Computed values

## CrW2Te2Se4 (Pc)
r²SCAN+rVV10 results
constant-volume heat capacity at 50 K: 62.1 J/(mol K)
constant-volume heat capacity at 100 K: 138.6 J/(mol K)
constant-volume heat capacity at 200 K: 195.3 J/(mol K)
constant-volume heat capacity at 298 K: 210.6 J/(mol K)
constant-volume heat capacity at 600 K: 220.5 J/(mol K)
constant-volume heat capacity at 1000 K: 223.2 J/(mol K)

## Sr-Ir-Ga compound SrIr3Ga4 (P4/mmm)
r2SCAN results
distance to the convex hull: 99 meV per atom
cohesive energy per atom: 4.83 eV atom⁻¹
DOS(EF): 0.45 per eV per atom
γ_bare: 8.56 mJ/(mol K²)
crystallographic density Dx: 10.65 g/cm3
formation enthalpy with spin-orbit coupling: -0.502 eV atom⁻¹

## Y2Fe2Sn2C (yttrium iron tin carbide) (C2/m)
r2SCAN results
distance to the convex hull: 72 meV per atom
cohesive energy per atom: 4.95 eV atom⁻¹
DOS(EF): 0.33 per eV per atom
γ_bare: 5.46 mJ/(mol K²)
crystallographic density Dx: 6.67 g/cm3
formation enthalpy with spin-orbit coupling: -0.417 eV atom⁻¹

## CaCu3O4 (calcium copper oxide) (Pm-3n)
r²SCAN+U, quasi-harmonic to first order, at constant pressure, with the electrons' part, if any results
Cp(300 K) from r2SCAN+U: 162.4 J/(mol K)

## Ca-Pt compound Ca5Pt (Pnma)
r2SCAN results
distance to the convex hull: 0.0 meV per atom
cohesive energy per atom: 3.12 eV atom⁻¹
DOS(EF): 0.77 per eV per atom
γ_bare: 10.86 mJ/(mol K²)
crystallographic density Dx: 3.13 g/cm3
formation enthalpy with spin-orbit coupling: -0.417 eV atom⁻¹

## Sr4Ni3P (strontium nickel phosphide) (Pmm2)
PBEsol+DMFT results
electronic specific heat coefficient: 13.232 mJ/(mol K²)

## TiW2AlC2 (P63/mmc)
PBEsol+DMFT results
electronic specific heat coefficient: 6.582 mJ/(mol K²)

## Zr-Nb-Ru compound Zr2Nb3Ru (P6_3/mmc)
r2SCAN results
distance to the convex hull: 26 meV per atom
cohesive energy per atom: 6.38 eV atom⁻¹
DOS(EF): 0.60 per eV per atom
γ_bare: 8.46 mJ/(mol K²)
crystallographic density Dx: 8.07 g/cm3

## La3WO6Cl3 (P6_3/m)
r2SCAN results
constant-volume heat capacity at 50 K: 60 J/(mol K)
constant-volume heat capacity at 100 K: 142 J/(mol K)
constant-volume heat capacity at 200 K: 228 J/(mol K)
constant-volume heat capacity at 298 K: 268 J/(mol K)
constant-volume heat capacity at 600 K: 307 J/(mol K)
constant-volume heat capacity at 1000 K: 317 J/(mol K)

## amorphous In88Ga6Si6 oxide
r²SCAN+rVV10 results
remark: a learned potential made the glass
vibrational entropy at 300 K: 2.63 k_B per atom
zero-point energy: 63.2 meV per atom

## YSc3Hf2N6 (yttrium scandium hafnium nitride) (C2/m)
r2SCAN results
distance to the convex hull: 38 meV per atom
cohesive energy per atom: 6.89 eV atom⁻¹
DOS(EF): 0.18 per eV per atom
γ_bare: 5.2 mJ/(mol K²)
crystallographic density Dx: 7.71 g/cm3
formation enthalpy with spin-orbit coupling: -2.079 eV atom⁻¹

## In4PAs3 (Pm)
PBEsol results
lowest zone-center optical phonon frequency (negative if imaginary): 40.72 cm^-1
αV/3 (300 K): 5.036 10⁻⁶/K
macroscopic Grüneisen parameter at 300 K: 0.614
molar heat capacity at constant pressure and 300 K: 188.64 J/(mol K)
third-law entropy at 298.15 K: 298.80 J/(mol K)

## molybdenum (Mo), [001] axis strained uniaxially by -1.2%
PBEsol+DMFT results
electronic specific heat coefficient: 1.523 mJ/(mol K²)
experiment: unstrained Mo (Im-3m): Sommerfeld coefficient 1.83 mJ/(mol K²) (natural isotopic composition)

## La2BeO4 (lanthanum beryllium oxide) (P2_1/c)
a learned potential, harmonic, on a structure that the potential relaxed and DFT didn't results
upper-to-lower edge frequency ratio of the lowest phonon band gap (machine-learning potential, 1 if no gap): 1.09
zero-point vibrational energy (ZPVE) from a machine-learning interatomic potential: 67.4 meV per atom
vibrational contribution to the entropy at T = 298 K (ML potential): 142.8 J/(mol K)

## PtSnSb (platinum tin antimonide) (P2_1/c)
r2SCAN results
distance to the convex hull: 0.0 meV per atom
cohesive energy per atom: 4.32 eV atom⁻¹
DOS(EF): 0.32 per eV per atom
γ_bare: 2.28 mJ/(mol K²)
crystallographic density Dx: 10.24 g/cm3
formation enthalpy with spin-orbit coupling: -0.474 eV atom⁻¹

## La2Pt2Ge (lanthanum platinum germanide) (Immm)
r2SCAN results
distance to the convex hull: 101 meV per atom
cohesive energy per atom: 5.75 eV atom⁻¹
DOS(EF): 0.29 per eV per atom
γ_bare: 3.45 mJ/(mol K²)
crystallographic density Dx: 10.82 g/cm3
formation enthalpy with spin-orbit coupling: -1.108 eV atom⁻¹

## ScCu2O4 (scandium copper oxide) (I4_1/a), lattice fixed to that of GdCu2O4
PBEsol+DMFT results
electronic specific heat coefficient: 20.370 mJ/(mol K²)

## Cu2MnTi3(PO4)6 (P1)
r²SCAN+U results
distance to the convex hull: 39 meV per atom
DOS(EF): 0.29 per eV per atom
γ_bare: 24.8 mJ/(mol K²)
crystallographic density Dx: 3.38 g/cm3

## PtNi3Cu2 (P-3m1)
PBEsol+DMFT results
electronic specific heat coefficient: 48.666 mJ/(mol K²)

## Mn-Ni-Zn compound Mn2Ni9Zn (P4/mmm)
r2SCAN results
distance to the convex hull: 9 meV per atom
cohesive energy per atom: 4.32 eV atom⁻¹
DOS(EF): 0.55 per eV per atom
γ_bare: 15.6 mJ/(mol K²)
crystallographic density Dx: 8.77 g/cm3

## Cu2MgO3 (Pmmn)
r2SCAN results
S_vib at 50 K: 5.4 J/(mol K)
S_vib at 100 K: 24.6 J/(mol K)
S_vib at 200 K: 72.6 J/(mol K)
S_vib at 298 K: 115.8 J/(mol K)
S_vib at 600 K: 207.6 J/(mol K)
S_vib at 1000 K: 281.4 J/(mol K)

## Nb-V-Mo compound Nb2VMo (F-43m)
PET-OMAD-S (machine-learned potential) results
lowest zone-center optical phonon frequency (negative if imaginary): 167.3 cm^-1
αV/3 (300 K): 7.785 10⁻⁶/K
macroscopic Grüneisen parameter at 300 K: 1.650
molar heat capacity at constant pressure and 300 K: 95.08 J/(mol K)
third-law entropy at 298.15 K: 127.32 J/(mol K)

## Sc3AuN (R-3c)
r2SCAN results
distance to the convex hull: 0.0 meV per atom
cohesive energy per atom: 5.39 eV atom⁻¹
DOS(EF): 0.75 per eV per atom
γ_bare: 8.85 mJ/(mol K²)
crystallographic density Dx: 6.82 g/cm3
formation enthalpy with spin-orbit coupling: -1.356 eV atom⁻¹

## CaGaSi (P-6m2)
r2SCAN results
distance to the convex hull: 3 meV per atom
cohesive energy per atom: 3.73 eV atom⁻¹
DOS(EF): 0.29 per eV per atom
γ_bare: 2.04 mJ/(mol K²)
crystallographic density Dx: 3.57 g/cm3
experiment: CaGaSi (phase not stated): Sommerfeld coefficient 3.9 mJ/(mol K²)

## MgIr2Ga2 (P4/mbm)
r2SCAN results
distance to the convex hull: 16 meV per atom
cohesive energy per atom: 4.85 eV atom⁻¹
DOS(EF): 0.24 per eV per atom
γ_bare: 2.80 mJ/(mol K²)
crystallographic density Dx: 12.08 g/cm3
formation enthalpy with spin-orbit coupling: -0.492 eV atom⁻¹

## Ba2HoReO6 (Fm-3m)
r2SCAN results
distance to the convex hull: 0.0 meV per atom
DOS(EF): 0.41 per eV per atom
γ_bare: 9.7 mJ/(mol K²)
crystallographic density Dx: 8.21 g/cm3
net non-4f magnetic moment: 0.00 μB per formula unit
formation enthalpy with spin-orbit coupling: -2.937 eV atom⁻¹

## Ta3Ir2PdGaAl2 (Amm2)
PBEsol+DMFT results
electronic specific heat coefficient: 10.728 mJ/(mol K²)

## Ti-Fe-Sn compound Ti6FeSn2 (P-62m)
r2SCAN results
distance to the convex hull: 52 meV per atom
cohesive energy per atom: 4.64 eV atom⁻¹
DOS(EF): 0.60 per eV per atom
γ_bare: 12.78 mJ/(mol K²)
crystallographic density Dx: 6.11 g/cm3
formation enthalpy with spin-orbit coupling: -0.280 eV atom⁻¹

## NiW (Pm-3m)
PBEsol+DMFT results
electronic specific heat coefficient: 7.386 mJ/(mol K²)

## MoVTe4 (P-3m1)
PBEsol+DMFT results
electronic specific heat coefficient: 19.824 mJ/(mol K²)

## SrGeTeO6 (P312)
r²SCAN, harmonic, at constant volume results
molar heat capacity at constant volume at 298 K (harmonic, r²SCAN): 162.9 J/(mol K)

## amorphous Si0.7Y0.24Al0.06O0.74N0.74
r²SCAN+rVV10 results
remark: a learned potential made the glass
vibrational entropy at 300 K: 1.67 k_B per atom
zero-point energy: 97.1 meV per atom